DFT results

La₄Ag₂ZnAl (space group R-3m) was studied in r²SCAN, where its nearest-neighbour bond length d(La–Zn) equals 3.23 angstrom, its nearest-neighbour bond length d(La–Ag) equals 3.26 angstrom and its nearest-neighbour bond length d(La–Al) equals 3.32 angstrom.

C₃₈H₃₈O₂ (space group P-1) was studied in r²SCAN+rVV10, where its average Bader charge of C equals 0.03 e, its average Bader charge of H equals 0.03 e and its average Bader charge of O equals -1.17 e.

Cs2SiH6 (space group P-3m1) was studied in r²SCAN, where its conduction-band density-of-states effective mass equals 0.42 m_e, its N_C (300 K) equals 6.7e+18 cm⁻³, its energy separation to the next conduction band equals 1.37 eV, its hole mass equals 1.8 m_e, its hole density-of-states effective mass equals 6.1 m_e and its effective density of states at the valence band edge at 300 K equals 3.7e+20 cm⁻³.

Within r²SCAN, Al₂SSe₂ (space group Cc) is found to have a frequency of the lowest Γ-point optical mode (negative values denote imaginary frequencies) of 73.98 cm^-1, a mean electronic dielectric constant ε_∞ of 4.987 and a mean long-wavelength refractive index of 2.233.

Within r²SCAN with HSE06 band edges, the a-HfO₂/crystalline TaAlN₂ interface, with 4.5 O/nm² at the interface (remark: a learned potential made the glass; doubtful) is found to have a Schottky barrier Φ_p of 3.951 eV.

Within r²SCAN, In₂Ga₄Sn₃ (space group C2/m) is found to have a V_zz(In) of -6.59 ×10²¹ V/m², an asymmetry parameter η of the In EFG tensor of 0.20, a magnitude of the In quadrupole coupling constant of 123 MHz and a frequency of the uppermost In NQR line of 20.4 MHz.

Within r²SCAN+rVV10, the (10-3) surface of HgZn4Te5 (space group P21) is found to have a surface energy σ of 0.3 J m⁻².

Within r²SCAN+rVV10, SrLa₅Sb₆ (space group C2/m) is found to have a bulk modulus B of 53 GPa.

Within r²SCAN, LaScCu₂ (space group R-3m) is found to have a maximum ρλ over the transport axes of 26.5 ×10⁻¹⁶ Ω m².

Er(NO₃)₃ (space group P2₁/c) was studied in r²SCAN+rVV10, where its m_e* equals 4.10 m_e.

Within r²SCAN, Zr₂Si₃C₅ (space group Imm2) (remark: without LO-TO splitting) is found to have a highest phonon wavenumber at q = 0 (without LO–TO splitting) of 887 cm^-1.

cubic barium zirconate was studied in PBEsol (remark: of the electrons alone, at long wavelengths), where its refraction index equals 2.22 and its optical anisotropy Δn equals 0.000.